Calculated properties

Q: What does DFT-r2SCAN give for monoclinic AgAsO4 (space group C2/c)?
A: The stiffness matrix element C46 is 4.3 GPa.

Q: What does r²SCAN+U give for triclinic NiV2O6 (space group P-1)?
A: The stiffness matrix element C44 is 67.7 GPa, the stiffness matrix element C55 is 68.3 GPa, the stiffness matrix element C66 is 53.9 GPa, the stiffness matrix element C14 is 4.3 GPa, the stiffness matrix element C15 is -2.5 GPa and the stiffness matrix element C16 is -3.5 GPa.

Q: What does DFT-r2SCAN give for triclinic Ni3Pt2 (space group P-1)?
A: The stiffness matrix element C11 is 360 GPa, the stiffness matrix element C12 is 158 GPa, the stiffness matrix element C13 is 157 GPa, the stiffness matrix element C22 is 336 GPa, the stiffness matrix element C23 is 171 GPa and the stiffness matrix element C33 is 315 GPa.

Q: What does DFT-r2SCAN give for monoclinic Ca2Co2Sn2C (space group C2/m)?
A: The stiffness matrix element C11 is 103 GPa, the stiffness matrix element C12 is 56.5 GPa, the stiffness matrix element C13 is 50.6 GPa, the stiffness matrix element C22 is 141 GPa, the stiffness matrix element C23 is 41.0 GPa and the stiffness matrix element C33 is 112 GPa.

Q: What does r²SCAN+rVV10 give for monoclinic SnN2F2 (space group Cm)?
A: The stiffness matrix element C44 is 3.4 GPa, the stiffness matrix element C55 is 4.2 GPa, the stiffness matrix element C66 is 5.1 GPa, the stiffness matrix element C15 is -0.3 GPa, the stiffness matrix element C25 is -0.2 GPa and the stiffness matrix element C35 is -0.2 GPa.

Task: estimate the r²SCAN+rVV10 and r²SCAN result for monoclinic Ga2TeSeS (space group Cc).
Answer: stiffness matrix element C11 62.4 GPa, stiffness matrix element C12 17.8 GPa, stiffness matrix element C13 12.2 GPa, stiffness matrix element C22 52.1 GPa, stiffness matrix element C23 18.8 GPa and stiffness matrix element C33 87.6 GPa

Q: What does DFT-r2SCAN give for CaIrZnGa (space group C2/m)?
A: The stiffness matrix element C44 is 57.2 GPa, the stiffness matrix element C55 is 28.3 GPa, the stiffness matrix element C66 is 37.3 GPa, the stiffness matrix element C15 is -9.2 GPa, the stiffness matrix element C25 is 0.5 GPa and the stiffness matrix element C35 is 13.2 GPa.

Task: estimate the DFT-r2SCAN result for trigonal K2GeF6 (space group P-3m1).
Answer: stiffness matrix element C11 69.1 GPa, stiffness matrix element C12 24.0 GPa, stiffness matrix element C13 17.2 GPa, stiffness matrix element C33 55.0 GPa, stiffness matrix element C44 11.6 GPa and stiffness matrix element C14 -4.5 GPa

Task: estimate the DFT-r2SCAN result for tetragonal TaW4Ir5 (space group P4/mmm).
Answer: stiffness matrix element C11 693 GPa, stiffness matrix element C12 114 GPa, stiffness matrix element C13 223 GPa, stiffness matrix element C33 607 GPa, stiffness matrix element C44 219 GPa and stiffness matrix element C66 96.4 GPa

Task: estimate the DFT-r2SCAN result for MnRh4Zn5 (space group C2/m).
Answer: stiffness matrix element C46 -17.2 GPa

Task: estimate the r²SCAN+rVV10 result for monoclinic Ba8IrAu2 (space group C2/m).
Answer: stiffness matrix element C11 29.1 GPa, stiffness matrix element C12 9.0 GPa, stiffness matrix element C13 7.5 GPa, stiffness matrix element C22 21.6 GPa, stiffness matrix element C23 7.6 GPa and stiffness matrix element C33 17.6 GPa

Q: What does r²SCAN+rVV10 give for monoclinic PdIrSe4 (space group P2/m)?
A: The stiffness matrix element C46 is -6.2 GPa.

Q: What does DFT-r2SCAN give for orthorhombic NiIr2 (space group Immm)?
A: The stiffness matrix element C11 is 580 GPa, the stiffness matrix element C12 is 235 GPa, the stiffness matrix element C13 is 176 GPa, the stiffness matrix element C22 is 476 GPa, the stiffness matrix element C23 is 248 GPa and the stiffness matrix element C33 is 605 GPa.

Task: estimate the r²SCAN+rVV10 result for triclinic C15H13Br2MnN3 (space group P-1).
Answer: stiffness matrix element C45 0.1 GPa, stiffness matrix element C46 -0.7 GPa and stiffness matrix element C56 1.8 GPa

Task: estimate the DFT-r2SCAN result for monoclinic Ag2Au2Zn3 (space group C2/m).
Answer: stiffness matrix element C44 48.4 GPa, stiffness matrix element C55 26.5 GPa, stiffness matrix element C66 40.3 GPa, stiffness matrix element C15 -7.0 GPa, stiffness matrix element C25 -0.7 GPa and stiffness matrix element C35 12.3 GPa

Q: What does DFT-r2SCAN give for monoclinic NiB4 (space group Cm)?
A: The stiffness matrix element C46 is 49.9 GPa.

Q: What does DFT-r2SCAN give for orthorhombic Cu2MgSiSe2S2 (space group Fmm2)?
A: The stiffness matrix element C44 is 38.1 GPa, the stiffness matrix element C55 is 40.7 GPa and the stiffness matrix element C66 is 18.3 GPa.

Task: estimate the r²SCAN+rVV10 result for monoclinic La6SbAs3S2 (space group C2/m).
Answer: stiffness matrix element C46 -9.6 GPa

Task: estimate the DFT-r2SCAN result for monoclinic CoIr (space group C2/m).
Answer: stiffness matrix element C11 432 GPa, stiffness matrix element C12 168 GPa, stiffness matrix element C13 176 GPa, stiffness matrix element C22 487 GPa, stiffness matrix element C23 184 GPa and stiffness matrix element C33 425 GPa

Q: What does DFT-r2SCAN give for monoclinic Tm3Cu4Sn4 (space group C2/m)?
A: The stiffness matrix element C46 is 0.6 GPa.

Task: estimate the DFT-r2SCAN result for monoclinic AlTaO4 (space group C2/m).
Answer: stiffness matrix element C46 -10.3 GPa

Task: estimate the DFT-r2SCAN result for Eu(SeO3)Cl (space group Pnma).
Answer: stiffness matrix element C11 34.6 GPa, stiffness matrix element C12 11.5 GPa, stiffness matrix element C13 34.6 GPa, stiffness matrix element C22 142 GPa, stiffness matrix element C23 23.2 GPa and stiffness matrix element C33 99.5 GPa

Task: estimate the r²SCAN+U result for monoclinic Bi3FeO7 (space group P21).
Answer: stiffness matrix element C46 -3.7 GPa

Task: estimate the DFT-r2SCAN result for hexagonal HfZr2Zn6 (space group P6/mmm).
Answer: stiffness matrix element C11 228 GPa, stiffness matrix element C12 56.2 GPa, stiffness matrix element C13 82.6 GPa, stiffness matrix element C33 162 GPa and stiffness matrix element C44 83.3 GPa

Q: What does DFT-r2SCAN give for La2CrVS6 (space group P21/c)?
A: The stiffness matrix element C44 is 57.5 GPa, the stiffness matrix element C55 is 38.7 GPa, the stiffness matrix element C66 is 38.1 GPa, the stiffness matrix element C15 is -1.8 GPa, the stiffness matrix element C25 is 0.3 GPa and the stiffness matrix element C35 is 4.1 GPa.

Q: What does DFT-r2SCAN give for rhombohedral Ba2Mg15Al2 (space group R-3m)?
A: The stiffness matrix element C11 is 72.7 GPa, the stiffness matrix element C12 is 18.5 GPa, the stiffness matrix element C13 is 11.1 GPa, the stiffness matrix element C33 is 85.3 GPa, the stiffness matrix element C44 is 28.2 GPa and the stiffness matrix element C14 is 0.8 GPa.

Task: estimate the DFT-r2SCAN result for tetragonal Rh2IrAl3 (space group P4/mmm).
Answer: stiffness matrix element C11 378 GPa, stiffness matrix element C12 150 GPa, stiffness matrix element C13 154 GPa, stiffness matrix element C33 374 GPa, stiffness matrix element C44 129 GPa and stiffness matrix element C66 129 GPa

Task: estimate the DFT-r2SCAN result for monoclinic La2RhSi2 (space group C2/m).
Answer: stiffness matrix element C11 107 GPa, stiffness matrix element C12 64.1 GPa, stiffness matrix element C13 56.0 GPa, stiffness matrix element C22 119 GPa, stiffness matrix element C23 67.2 GPa and stiffness matrix element C33 124 GPa

Task: estimate the DFT-r2SCAN result for orthorhombic Ni3Cu (space group Pmm2).
Answer: stiffness matrix element C11 340 GPa, stiffness matrix element C12 115 GPa, stiffness matrix element C13 160 GPa, stiffness matrix element C22 367 GPa, stiffness matrix element C23 119 GPa and stiffness matrix element C33 317 GPa

Q: What does r²SCAN+rVV10 give for La2Te4SeS (space group Amm2)?
A: The stiffness matrix element C44 is 15.8 GPa, the stiffness matrix element C55 is 15.3 GPa and the stiffness matrix element C66 is 53.5 GPa.

Task: estimate the DFT-r2SCAN result for orthorhombic Y5In2Si (space group Pbam).
Answer: stiffness matrix element C44 49.5 GPa, stiffness matrix element C55 54.8 GPa and stiffness matrix element C66 27.4 GPa

Q: What does DFT-r2SCAN give for monoclinic AlTa6C3S6 (space group C2/m)?
A: The stiffness matrix element C11 is 289 GPa, the stiffness matrix element C12 is 71.0 GPa, the stiffness matrix element C13 is 74.2 GPa, the stiffness matrix element C22 is 287 GPa, the stiffness matrix element C23 is 73.7 GPa and the stiffness matrix element C33 is 190 GPa.